Pd2Pt9Sb in #123
functional: r2SCAN meta-GGA
real relative permittivity (n² − k²) at 633 nm: -15
ε_2 at 633 nm: 23

ordered Cd0.8Hg0.2Te in #160, applied [11-20]–[0001] shear of +4.5%
functional: PET-MAD-S 1.6 (machine-learned potential)
remark: without LO-TO splitting
top zone-centre optical mode: 158 cm^-1

TmFePt4 in #216, double counting: fixed, bands: pbesol, kelvin: 600
functional: PBEsol+DMFT at 600 K with a fixed double counting
remark: 4f levels left out; 4f moments left out
magnetic-ion contribution to the states at the poorer edge of the DMFT gap (0 if there is no gap or a wide band sets it): 0.00 %
DMFT average long-lived local moment per Fe atom: 2.90 μB

GdCu2Sn2 in #129
functional: r2SCAN meta-GGA
slope of ln(magnetic moment) vs. ln(volume): 0.03
bulk modulus B: 87.2 GPa

rubidium hexaboride in #221
functional: r2SCAN meta-GGA
ratio of absorption cross-section to particle volume for a small sphere suspended in water at wavelengths of 400 to 700 nm: 6.9 μm²/μm³
ratio of absorption cross-section to particle volume for a small sphere suspended in water at wavelengths of 700 to 1350 nm: 40 μm²/μm³

V2O5 in P21/m, no spin
functional: r²SCAN+U+rVV10
compression modulus: 58 GPa
experimental value: V2O5 (Pmmn): bulk modulus = 50 GPa

gallium mononitride, silicon-on-gallium substitution complexed with an iron-on-gallium substitution
functional: r2SCAN meta-GGA
binding energy for (Fe(Ga)-Si(Ga))^{+} from Fe(Ga)^{0} + Si(Ga)^{+} (> 0 is attractive): 0.04 eV
binding energy for (Fe(Ga)-Si(Ga))^{0} from Fe(Ga)^{-} + Si(Ga)^{+} (> 0 is attractive): 0.60 eV

C14 TiCr2 (0001) surface, Ti termination above Cr and, on the other side, 3 Cr termination above Ti
functional: r2SCAN meta-GGA
surface energy averaged over both terminations: 3.38 J/m2
mean tensile surface stress averaged over in-plane directions: 2.2 N/m

K2PdS2 in #71
functional: r²SCAN+rVV10
total magnetic moment per atom: 0.00 μB per atom

Ba5Bi2OSe in P4/mmm
functional: r²SCAN+D4
calculated VBM–CBM gap: 0.79 eV

calcite-type gallium orthoborate
functional: BSE on r²SCAN
linear dichroism in O K-edge XAS: 2.86 Mb
E_CBM − E_peak for the first O K-edge XANES peak (BSE): 0.2 eV

LaCuCl4 in I41/amd
functional: r²SCAN+rVV10
La-site V_zz: 6.24 ×10²¹ V/m²
asymmetry parameter of the electric field gradient at La: 0.00
La NQCC (absolute value): 31.1 MHz
position of the highest-frequency peak in the lanthanum NQR spectrum: 6.66 MHz
Cu-site V_zz: -1.17 ×10²¹ V/m²
asymmetry parameter of the electric field gradient at Cu: 0.00

AgCrVO4 in #11
functional: r²SCAN+U
remark: the magnetic order is undecided
total magnetic moment per atom: 0.00 μB per atom

Cr2CN in #194
functional: r2SCAN meta-GGA
crystallographic density D_x: 6.10 g/cm3
E_coh: 5.11 eV/atom
D(E_F): 0.593 per eV per atom

FeRh6Ga5 in #65
functional: r2SCAN meta-GGA
highest spin moment in any atom-centred sphere: 3.38 μB

ordered Mg0.75Cd0.25O in #166, using the Mg3ZnO4 cell parameters
functional: HSE06 hybrid DFT
calculated lowest direct band-gap energy E_dir: 4.570 eV

BaCrPdAs2 in #119
functional: r2SCAN meta-GGA
average Bader charge of Ba: 1.35 e
average Bader charge of Cr: 0.90 e
average Bader charge of Pd: -0.40 e
average Bader charge of As: -0.93 e

Ba2ScNpO6 in #12
functional: r2SCAN meta-GGA
distance between the nearest scandium and oxygen atoms: 2.12 Å
distance between the nearest neptunium and oxygen atoms: 2.13 Å
distance between the nearest barium and oxygen atoms: 2.80 Å

Fe8Al4C in Pmm2
functional: r2SCAN meta-GGA
mean Bader basin volume V_Bader of Fe: 13.8 Å³
mean Bader basin volume V_Bader of Al: 8.8 Å³
mean Bader basin volume V_Bader of C: 10.4 Å³

Sr2Pd6BAs in #166
functional: r2SCAN meta-GGA
perceptual lightness L*: 76
CIELAB a*: -2
CIELAB b*: 9
CIELAB chroma C*: 9

RbTl(SH)2 in #87
functional: r2SCAN meta-GGA
average Bader charge of Rb: 0.83 e
average Bader charge of Tl: 0.59 e
average Bader charge of H: -0.06 e
average Bader charge of S: -0.65 e

CuAg7 in #123
functional: r²SCAN+rVV10
E_form: 0.03 eV/atom

RbGd2AgS4 in Cmcm
functional: r²SCAN+rVV10
E_form: -1.83 eV/atom

Pb3Cd3(BO3)4 in P63/m
functional: r²SCAN shifted to the HSE06 gap
long-wavelength refractive index: 1.94
ε_inf: 3.76
589 nm refractive index: 1.99
long-wavelength birefringence: 0.009
birefringence value (Δn) at λ = 589 nm: 0.013
V_d: 28

AgCuGaBS4 in #7
functional: r²SCAN+rVV10
compression modulus: 94 GPa

Ia-3 Mg3P2(100) on Fd-3m Si(100), fit 2
functional: r²SCAN+rVV10 with HSE06 band edges
valence band offset ΔE_v (positive if lower in Si): -0.986 eV
conduction band offset ΔE_c (positive if lower in Si): 0.129 eV

β-Mn-type Mo3Al2C, vacancy-mediated aluminum self-diffusion, path: the easiest
functional: r²SCAN on a learned potential's paths
barrier height for migration: 0.09 eV

MgIn4 in #87
functional: r2SCAN meta-GGA
average Bader charge of Mg: 1.39 e
average Bader charge of In: -0.35 e

vanadium(II) selenide in #194
functional: HSE06 hybrid DFT
calculated E_g (direct): 2.97 eV

copper hydrogen selenite in #14
functional: r2SCAN meta-GGA
hole effective mass along b: 6.3 m0
effective mass of holes in the a direction: 16 m0

tetragonal SnO2(110)/orthorhombic GeS(100) interface
functional: r²SCAN+rVV10
interface separation energy: 0.65 J/m2
smallest cross-interface atomic separation: 1.99 Å
potential step due to the interface dipole: 1.10 eV

RbGdHgS3 in #63
functional: r²SCAN+rVV10
conduction-band effective mass: 0.37 m0